DFT results

crystal  space group  method  phonon-induced slope of E$_g$(T) at 300 K without thermal expansion [meV/K]  fixed-lattice el-ph contribution to ΔE$_g$(ZPR) [meV]  electron-phonon renormalization of the band gap at 300 K (fixed lattice) [meV]
InAl3N4  Cm  r2SCAN  -0.37  -281  -342